First-principles data

Task: estimate the r2SCAN result for cubic IrSbTe (P2_13).
Answer: CV at 50 K 21.3 J/(mol K), CV at 100 K 50.4 J/(mol K), CV at 200 K 67.2 J/(mol K), CV at 298 K 71.4 J/(mol K), CV at 600 K 73.8 J/(mol K) and CV at 1000 K 74.4 J/(mol K)

Task: estimate the r2SCAN result for rhombohedral Gd6BiO12 (R-3).
Answer: CV at 50 K 76 J/(mol K), CV at 100 K 186 J/(mol K), CV at 200 K 331 J/(mol K), CV at 298 K 395 J/(mol K), CV at 600 K 452 J/(mol K) and CV at 1000 K 466 J/(mol K)

Q: What does r2SCAN give for orthorhombic phosphorus nitride imide (PN2H) (P2_12_12_1)?
A: The CV at 50 K is 3.2 J/(mol K), the CV at 100 K is 11.6 J/(mol K), the CV at 200 K is 31.2 J/(mol K), the CV at 298 K is 46.4 J/(mol K), the CV at 600 K is 72.0 J/(mol K) and the CV at 1000 K is 84.8 J/(mol K).

Q: What does r2SCAN give for hexagonal lithium decahydrodecaborate (Li2B10H10) (P6_422)?
A: The CV at 50 K is 24 J/(mol K), the CV at 100 K is 59 J/(mol K), the CV at 200 K is 132 J/(mol K), the CV at 298 K is 216 J/(mol K), the CV at 600 K is 372 J/(mol K) and the CV at 1000 K is 453 J/(mol K).

Experimentally, In2O3 (Ia-3) has a heat capacity of 92 J/(mol K) (298.15 K).
Task: estimate the r2SCAN result for corundum-type indium sesquioxide (In2O3) (R-3c).
Answer: CV at 50 K 15.5 J/(mol K), CV at 100 K 42.0 J/(mol K), CV at 200 K 80.5 J/(mol K), CV at 298 K 99.5 J/(mol K), CV at 600 K 117.0 J/(mol K) and CV at 1000 K 122.0 J/(mol K)

Task: estimate the r2SCAN result for monoclinic Gd11Y5O24 (C2).
Answer: CV at 50 K 136 J/(mol K), CV at 100 K 360 J/(mol K), CV at 200 K 680 J/(mol K), CV at 298 K 824 J/(mol K), CV at 600 K 948 J/(mol K) and CV at 1000 K 980 J/(mol K)

Task: estimate the r2SCAN result for SnGe (F-43m).
Answer: CV at 50 K 17.6 J/(mol K), CV at 100 K 33.4 J/(mol K), CV at 200 K 44.4 J/(mol K), CV at 298 K 47.2 J/(mol K), CV at 600 K 49.2 J/(mol K) and CV at 1000 K 49.6 J/(mol K)

Task: estimate the r2SCAN result for rhombohedral Bi3ScO6 (R-3).
Answer: CV at 50 K 58 J/(mol K), CV at 100 K 114 J/(mol K), CV at 200 K 182 J/(mol K), CV at 298 K 212 J/(mol K), CV at 600 K 239 J/(mol K) and CV at 1000 K 245 J/(mol K)

Measurements on ZnSe (F-43m) find a heat capacity of 49 J/(mol K) (polycrystal, CVD).
Task: estimate the r2SCAN result for rhombohedral zinc monoselenide (ZnSe) (R3m).
Answer: CV at 50 K 16.4 J/(mol K), CV at 100 K 33.2 J/(mol K), CV at 200 K 44.4 J/(mol K), CV at 298 K 47.4 J/(mol K), CV at 600 K 49.2 J/(mol K) and CV at 1000 K 49.6 J/(mol K)

Task: estimate the r2SCAN+U result for triclinic CoCrV4O12 (P1).
Answer: CV at 50 K 52 J/(mol K), CV at 100 K 140 J/(mol K), CV at 200 K 261 J/(mol K), CV at 298 K 328 J/(mol K), CV at 600 K 407 J/(mol K) and CV at 1000 K 432 J/(mol K)

Task: estimate the r2SCAN result for hexagonal barium zirconium trisilicate (BaZrSi3O9) (P-6c2).
Answer: CV at 50 K 41 J/(mol K), CV at 100 K 97 J/(mol K), CV at 200 K 179 J/(mol K), CV at 298 K 231 J/(mol K), CV at 600 K 305 J/(mol K) and CV at 1000 K 330 J/(mol K)

Task: estimate the r2SCAN result for trigonal BaSr2MgSi2O8 (P-3m1).
Answer: CV at 50 K 50 J/(mol K), CV at 100 K 125 J/(mol K), CV at 200 K 210 J/(mol K), CV at 298 K 256 J/(mol K), CV at 600 K 316 J/(mol K) and CV at 1000 K 336 J/(mol K)

Task: estimate the r2SCAN result for A15 Nb3Rh.
Answer: CV at 50 K 25.2 J/(mol K), CV at 100 K 64.0 J/(mol K), CV at 200 K 88.0 J/(mol K), CV at 298 K 94.4 J/(mol K), CV at 600 K 98.4 J/(mol K) and CV at 1000 K 99.2 J/(mol K)

Q: What does r2SCAN+rVV10 give for Nd4N2Te3 (Pnma)?
A: The CV at 50 K is 90.0 J/(mol K), the CV at 100 K is 145.8 J/(mol K), the CV at 200 K is 187.2 J/(mol K), the CV at 298 K is 203.4 J/(mol K), the CV at 600 K is 218.7 J/(mol K) and the CV at 1000 K is 222.3 J/(mol K).

Q: What does r2SCAN give for trigonal Nb10Si6C (P-31m)?
A: The CV at 50 K is 51 J/(mol K), the CV at 100 K is 178 J/(mol K), the CV at 200 K is 314 J/(mol K), the CV at 298 K is 366 J/(mol K), the CV at 600 K is 408 J/(mol K) and the CV at 1000 K is 418 J/(mol K).

Q: What does r2SCAN give for LaPdSn (P-62m)?
A: The CV at 50 K is 38.4 J/(mol K), the CV at 100 K is 61.8 J/(mol K), the CV at 200 K is 71.1 J/(mol K), the CV at 298 K is 73.2 J/(mol K), the CV at 600 K is 74.4 J/(mol K) and the CV at 1000 K is 74.7 J/(mol K).

Task: estimate the r2SCAN+rVV10 result for monoclinic As2SeS2 (P2_1/c).
Answer: CV at 50 K 40.5 J/(mol K), CV at 100 K 74.5 J/(mol K), CV at 200 K 104.5 J/(mol K), CV at 298 K 114.5 J/(mol K), CV at 600 K 122.0 J/(mol K) and CV at 1000 K 123.5 J/(mol K)

Q: What does r2SCAN+rVV10 give for SrMg5Bi4 (P-3m1)?
A: The CV at 50 K is 108 J/(mol K), the CV at 100 K is 181 J/(mol K), the CV at 200 K is 227 J/(mol K), the CV at 298 K is 239 J/(mol K), the CV at 600 K is 247 J/(mol K) and the CV at 1000 K is 248 J/(mol K).

Measurements on CuSO4 (Pnma) find a heat capacity of 101 J/(mol K) (273 to 293 K, mean over the temperature range).
Q: What does r2SCAN give for monoclinic copper sulphate (CuSO4) (C2/c)?
A: The CV at 50 K is 18.0 J/(mol K), the CV at 100 K is 42.0 J/(mol K), the CV at 200 K is 75.0 J/(mol K), the CV at 298 K is 96.6 J/(mol K), the CV at 600 K is 128.4 J/(mol K) and the CV at 1000 K is 141.0 J/(mol K).

Q: What does r2SCAN+rVV10 give for SrIn2P2 (P63/mmc)?
A: The CV at 50 K is 40.5 J/(mol K), the CV at 100 K is 77.5 J/(mol K), the CV at 200 K is 107.5 J/(mol K), the CV at 298 K is 116.0 J/(mol K), the CV at 600 K is 122.5 J/(mol K) and the CV at 1000 K is 124.0 J/(mol K).

Task: estimate the r2SCAN+rVV10 result for trigonal Ge3TeSe2 (P3m1).
Answer: CV at 50 K 70.8 J/(mol K), CV at 100 K 118.8 J/(mol K), CV at 200 K 140.4 J/(mol K), CV at 298 K 145.2 J/(mol K), CV at 600 K 148.8 J/(mol K) and CV at 1000 K 149.4 J/(mol K)

In experiments on MnTe (P63/mmc), the heat capacity is 72.3 J/(mol K) (298.1 K, 99.57% pure, just below 307 K transition).
Task: estimate the r2SCAN+rVV10 result for rock-salt manganese monotelluride (MnTe).
Answer: CV at 50 K 25.4 J/(mol K), CV at 100 K 40.8 J/(mol K), CV at 200 K 47.4 J/(mol K), CV at 298 K 48.8 J/(mol K), CV at 600 K 49.6 J/(mol K) and CV at 1000 K 49.8 J/(mol K)

Q: What does r2SCAN give for rhombohedral Zn3GaCr8S16 (R3m)?
A: The CV at 50 K is 90 J/(mol K), the CV at 100 K is 291 J/(mol K), the CV at 200 K is 532 J/(mol K), the CV at 298 K is 613 J/(mol K), the CV at 600 K is 675 J/(mol K) and the CV at 1000 K is 689 J/(mol K).

Q: What does r2SCAN+rVV10 give for rhombohedral Rb4HgBi2 (R-3m)?
A: The CV at 50 K is 135.8 J/(mol K), the CV at 100 K is 162.4 J/(mol K), the CV at 200 K is 171.5 J/(mol K), the CV at 298 K is 172.9 J/(mol K), the CV at 600 K is 174.3 J/(mol K) and the CV at 1000 K is 174.3 J/(mol K).

In the lab, Zn(OH)2 (P212121) shows a heat capacity of 17.3 cal/(mol K) (ε, 298.15 K).
Task: estimate the r2SCAN result for wülfingite (zinc dihydroxide) (Zn(OH)2).
Answer: CV at 50 K 13.5 J/(mol K), CV at 100 K 30.0 J/(mol K), CV at 200 K 53.0 J/(mol K), CV at 298 K 68.5 J/(mol K), CV at 600 K 92.5 J/(mol K) and CV at 1000 K 104.5 J/(mol K)

Task: estimate the r2SCAN result for hexagonal NdNiAl (P-62m).
Answer: CV at 50 K 24.9 J/(mol K), CV at 100 K 49.8 J/(mol K), CV at 200 K 66.3 J/(mol K), CV at 298 K 70.8 J/(mol K), CV at 600 K 73.8 J/(mol K) and CV at 1000 K 74.4 J/(mol K)

Task: estimate the r2SCAN+U result for orthorhombic MnGaF5·2H2O (Imma).
Answer: CV at 50 K 42 J/(mol K), CV at 100 K 101 J/(mol K), CV at 200 K 182 J/(mol K), CV at 298 K 221 J/(mol K), CV at 600 K 264 J/(mol K) and CV at 1000 K 283 J/(mol K)

Q: What does r2SCAN+rVV10 give for BiInS3 (P21/m)?
A: The CV at 50 K is 40.5 J/(mol K), the CV at 100 K is 78.0 J/(mol K), the CV at 200 K is 108.0 J/(mol K), the CV at 298 K is 116.5 J/(mol K), the CV at 600 K is 122.5 J/(mol K) and the CV at 1000 K is 124.0 J/(mol K).

Q: What does r2SCAN give for LaAg2 (Imma)?
A: The CV at 50 K is 45.0 J/(mol K), the CV at 100 K is 64.5 J/(mol K), the CV at 200 K is 72.0 J/(mol K), the CV at 298 K is 73.5 J/(mol K), the CV at 600 K is 74.4 J/(mol K) and the CV at 1000 K is 74.7 J/(mol K).

Task: estimate the r2SCAN result for antifluorite dirhodium phosphide (Rh2P).
Answer: CV at 50 K 11.7 J/(mol K), CV at 100 K 35.1 J/(mol K), CV at 200 K 58.8 J/(mol K), CV at 298 K 66.9 J/(mol K), CV at 600 K 72.6 J/(mol K) and CV at 1000 K 74.1 J/(mol K)

Q: What does r2SCAN give for triclinic LuWO4Cl (P-1)?
A: The CV at 50 K is 35.7 J/(mol K), the CV at 100 K is 77.0 J/(mol K), the CV at 200 K is 118.3 J/(mol K), the CV at 298 K is 137.2 J/(mol K), the CV at 600 K is 161.0 J/(mol K) and the CV at 1000 K is 169.4 J/(mol K).

Task: estimate the r2SCAN result for tetragonal La4Si2O7S3 (I4_1/amd).
Answer: CV at 50 K 66 J/(mol K), CV at 100 K 160 J/(mol K), CV at 200 K 259 J/(mol K), CV at 298 K 309 J/(mol K), CV at 600 K 368 J/(mol K) and CV at 1000 K 387 J/(mol K)